Calculated properties

[r²SCAN+rVV10] Lu₃H₂Te₃F [P6̄2m]: unit-cell volume (9 atoms) = 168.6 Å³, volume per atom = 18.73 Å³
[PW91] face-centered cubic Ir: unit-cell volume (4 atoms) = 58.25 Å³
[r²SCAN] Hf2TaFe3 [P4/mmm]: unit-cell volume = 90.48 Å³, number of atoms in the cell = 6, volume per atom = 15.08 Å³
[r²SCAN] AgBi2RuO8 [Cmmm]: unit-cell volume (24 atoms) = 313.0 Å³, volume per atom = 13.04 Å³
[r²SCAN+rVV10] Al₃SbO₆ [P3̄1m]: unit-cell volume = 112.0 Å³, number of formula units Z = 1
[LDA] GeS₂ [Ibam]: unit-cell volume (12 atoms) = 284.2 Å³
[r²SCAN+rVV10] GaAl₄As₅ [P2₁]: unit-cell volume = 453.6 Å³, number of formula units Z = 2
[r²SCAN] MnSn2S4 [Cmmm]: unit-cell volume (Z = 2) = 314.9 Å³
[BEEF-vdW] Co₂CuAl₃ [P4/mmm]: unit-cell volume = 73.39 Å³, number of formula units Z = 1
[optB88-vdW] Na₃P [Pm3̄m]: unit-cell volume (4 atoms) = 166.8 Å³, volume per atom = 41.70 Å³
[HSE06] IrGaO4 [I41md]: unit-cell volume (Z = 4) = 244.4 Å³
[MACE-MPA-0 (machine-learned potential)] In₂Bi [P6₃/mmc]: unit-cell volume (Z = 2) = 178.3 Å³, volume per atom = 29.72 Å³